[PBEsol] Nb7Cu (P4/mmm) (remark: doubtful: the average over energy may be far from the value at the Fermi level itself, and can even change the other way): density of states within about 0.2 eV of the Fermi level = 0.963 states/eV per atom
[r2SCAN+rVV10 shifted to the HSE06 gap] TlBa2LaSe4 (P2/m): refractive index at long wavelengths = 2.48, electronic permittivity = 6.15, refractive index at 589 nm = 2.71, birefringence at long wavelengths = 0.078, birefringence at 589 nm = 0.137, onset of direct absorption at 1 per μm = 2.53 eV
[PBEsol] C13H11Br2N2Sb (Cm), +0.8% biaxial strain in the (001) plane: energy relative to the unstrained cell = 0.043 meV/atom, mean in-plane stress, positive in tension = 0.063 GPa
[r²SCAN] Cs2Tl4O7 (P-31m): electrons per atom (filled shells, O 2p) = 5.0, band centre from the valence band top (filled shells, O 2p) = -1.55 eV